Ti5Al2C2N (R-3m, No. 166) by DFT-r2SCAN -> Bader partial charge averaged over Ti sites 1.49 e, Bader partial charge averaged over Al sites -0.83 e, Bader partial charge averaged over C sites -1.94 e, Bader partial charge averaged over N sites -1.91 e
PtB (P-3m1, No. 164) by DFT-r2SCAN -> Bader partial charge averaged over Pt sites -0.53 e, Bader partial charge averaged over B sites 0.53 e
Cu2InTeS2 (Cc) by DFT-r2SCAN -> Bader partial charge averaged over Cu sites 0.46 e, Bader partial charge averaged over In sites 1.16 e, Bader partial charge averaged over Te sites -0.35 e, Bader partial charge averaged over S sites -0.86 e
KTcCl3 (C2/c, No. 15) by r2SCAN+rVV10 -> Bader partial charge averaged over K sites 0.87 e, Bader partial charge averaged over Tc sites 1.04 e, Bader partial charge averaged over Cl sites -0.64 e
BaMgIn (C2/m, No. 12) by DFT-r2SCAN -> Bader partial charge averaged over Ba sites 1.11 e, Bader partial charge averaged over Mg sites 0.64 e, Bader partial charge averaged over In sites -1.75 e
Ba7Al4Si9 (Fmm2, No. 42) by DFT-r2SCAN -> Bader partial charge averaged over Ba sites 1.20 e, Bader partial charge averaged over Al sites 1.33 e, Bader partial charge averaged over Si sites -1.53 e
BCl3 (P63/m, No. 176) by r2SCAN+rVV10 -> Bader partial charge averaged over B sites 2.12 e, Bader partial charge averaged over Cl sites -0.71 e
HfFe6Zn6 (Immm, No. 71) by DFT-r2SCAN -> Bader partial charge averaged over Hf sites 1.56 e, Bader partial charge averaged over Fe sites -0.13 e, Bader partial charge averaged over Zn sites -0.13 e
ZrV4Mn5 (P4/mmm, No. 123) by DFT-r2SCAN -> Bader partial charge averaged over Zr sites 0.87 e, Bader partial charge averaged over V sites 0.54 e, Bader partial charge averaged over Mn sites -0.61 e
YbFe4Al8 (I4/mmm, No. 139) by DFT-r2SCAN -> Bader partial charge averaged over Yb sites 1.31 e, Bader partial charge averaged over Fe sites -1.92 e, Bader partial charge averaged over Al sites 0.79 e
TiAl (Cmcm, No. 63) by DFT-r2SCAN -> Bader partial charge averaged over Ti sites 0.91 e, Bader partial charge averaged over Al sites -0.91 e
Nd3RuO7 (Amm2) by DFT-r2SCAN -> Bader partial charge averaged over Nd sites 2.22 e, Bader partial charge averaged over Ru sites 2.12 e, Bader partial charge averaged over O sites -1.25 e
Nb3Fe8Sn (P3m1) by DFT-r2SCAN -> Bader partial charge averaged over Nb sites 0.88 e, Bader partial charge averaged over Fe sites -0.32 e, Bader partial charge averaged over Sn sites -0.11 e
Sc5Zn (C2/m) by DFT-r2SCAN -> Bader partial charge averaged over Zn sites -2.13 e
MoCoIr2 (Cmcm, No. 63) by DFT-r2SCAN -> Bader partial charge averaged over Mo sites 1.10 e, Bader partial charge averaged over Co sites 0.26 e, Bader partial charge averaged over Ir sites -0.68 e
TbAgAs2 (Pnma, No. 62) by DFT-r2SCAN -> Bader partial charge averaged over Tb sites 1.68 e, Bader partial charge averaged over Ag sites 0.01 e, Bader partial charge averaged over As sites -0.85 e